DFT results

1. triclinic Ba1 Cl4 in #2: r²SCAN+rVV10 distance to the convex hull 40 meV/atom, cohesive energy of the solid 3.36 eV per atom, density ρ 3.32 g/cm³
2. ZnMn2GaO6 in P1: HSE06 theoretical bandgap 1.25 eV
3. Cs3RbBr4 in Cmmm: r²SCAN+rVV10 formation energy -2.00 eV per atom
4. monoclinic C4H8Cl3NO in #9: r²SCAN+rVV10 EFG Vzz (O) -13.4 ×10²¹ V/m², O quadrupolar asymmetry parameter ηQ 0.42, O NQCC (absolute value) 8.31 MHz, highest ν_NQR(O) 2.42 MHz, EFG Vzz (N) -7.85 ×10²¹ V/m², N quadrupolar asymmetry parameter ηQ 0.10
5. η-Ta2N3, isolated In impurity: r2SCAN (remark: it replaces Ta; Another defect let the crystal relax to a form that is 3 meV per atom lower, so the crystal may be unstable, though in a metal so small a gain may come from the sampling of k-points) solution enthalpy at the solid solubility limit 3.15 eV, volume difference relative to the pure host 4.5 Å³ per solute atom
6. tetragonal Bi1 In2 Mg2 in #127: r²SCAN+rVV10 plasma frequency ωp 6.34 eV, rms band velocity at the Fermi level 10.0 ×10⁵ m/s, ρλ 13.1 ×10⁻¹⁶ Ω m², ωp,min 5.72 eV, maximum Drude plasma frequency 7.42 eV, product of resistivity and electron mean free path along the most favourable axis 10.3 ×10⁻¹⁶ Ω m²
7. Ba7BiS5 in Cmcm: r²SCAN+rVV10 theoretical Eg^SOC 0.00 eV
8. tetragonal Co1 Ge1 Ti4 in #124: r2SCAN σ_abs/V for a small spherical nanoparticle in water at λ = 400–700 nm 12 μm²/μm³, σ_abs/V for a small spherical nanoparticle in water at λ = 700–1350 nm 5.0 μm²/μm³
9. monoclinic Fe1 Ni6 Pt2 in #12: r2SCAN magnetic moment 0.90 μ_B/atom
10. hexagonal Ba1 Cu1 Ga1 in #187: r2SCAN softest optical mode frequency at q = 0 (negative if unstable) 88.61 cm^-1
11. AuAgCu in I4mm: EAM (force field) bulk elastic modulus 132 GPa
12. monoclinic Ag2 Au2 Ga3 in #12: r2SCAN formation energy -0.08 eV per atom
13. CsKNaSb in P-3m1, -4.5% uniaxial strain along [11-20]: r2SCAN softest optical mode frequency at q = 0 (negative if unstable) 34.52 cm^-1
14. tetragonal Si1 W2 in #140: r2SCAN maximum ρλ over the transport axes 12.3 ×10⁻¹⁶ Ω m²
15. tetragonal As4 Cd1 Ga2 Sn1 in #121, hole transport: HSE06 + spin-orbit coupling Seebeck coefficient S at T = 600 K and doping concentration 1e+18 cm⁻³ 531 μV/K, Seebeck coefficient S at T = 600 K and doping concentration 1e+19 cm⁻³ 343 μV/K, Seebeck coefficient S at T = 600 K and doping concentration 1e+20 cm⁻³ 178 μV/K, Seebeck coefficient S at T = 600 K and doping concentration 1e+21 cm⁻³ 75 μV/K
16. orthorhombic As6 Ca5 Si2 in #55: r²SCAN shifted to the HSE06 gap theoretical absorption onset relative to the band gap 0.39 eV, threshold energy for direct absorption of 10 per micrometer 2.09 eV, α at 589 nm (direct transitions only) 11 per μm, theoretical maximum power conversion efficiency of a 0.5 μm thick solar cell from direct absorption 8.0 %
17. trigonal Ni4 Sc3 Sn2 in #164: r2SCAN shear modulus of elasticity 46.1 GPa, Young modulus 122 GPa, Poisson's ratio 0.33, density ρ 7.12 g/cm³, bulk modulus 118 GPa, universal anisotropy index A^U 0.88
18. orthorhombic lanthanum silver oxysulfide (LaAgOS) in #54: r2SCAN EFG Vzz (O) 0.66 ×10²¹ V/m², O quadrupolar asymmetry parameter ηQ 0.33, O NQCC (absolute value) 0.406 MHz, highest ν_NQR(O) 0.119 MHz, EFG Vzz (S) -5.92 ×10²¹ V/m², S quadrupolar asymmetry parameter ηQ 0.94
19. tetragonal Al4 Ba2 Ga3 Zn1 in #115: r2SCAN color coordinate L* 81, color coordinate a* 0.00, CIELAB b* -2, chroma (C*ab) 3
20. orthorhombic Ag2 Ca1 F6 Ni1 in #59: r²SCAN+U depth of the other spin channel's band edge below the valence band maximum 0.14 eV, absolute difference between majority- and minority-spin CBM energies 0.02 eV
21. trigonal Fe7 Pd2 in #162: r²SCAN+SOC magnetic moment 2.36 μ_B/atom
22. tetragonal Ge1 Mn1 Ni5 in #123: r2SCAN EFG Vzz (Mn) -0.97 ×10²¹ V/m², Mn quadrupolar asymmetry parameter ηQ 0.00, Mn NQCC (absolute value) 7.73 MHz, highest ν_NQR(Mn) 2.32 MHz, EFG Vzz (Ge) -0.32 ×10²¹ V/m², Ge quadrupolar asymmetry parameter ηQ 0.00
23. orthorhombic Au1 Cu1 La2 in #31: r2SCAN unscreened Drude plasma energy 2.50 eV, minimum unscreened ħω_p over polarizations 2.21 eV, energy of the lowest-lying plasmon 4.49 eV, width of the transparent region above the plasmon frequency 0.00 eV, Q_LSP (−ε′/ε″) at 633 nm 0.64, solar-weighted absorptance of an optically thick sample 38 %
24. orthorhombic Al3 N1 O3 in #62: r²SCAN shifted to the HSE06 gap index of refraction for a-polarized light (589 nm) 1.82, refractive index along the b axis at 589 nm 1.81, refractive index along the c axis at 589 nm 1.82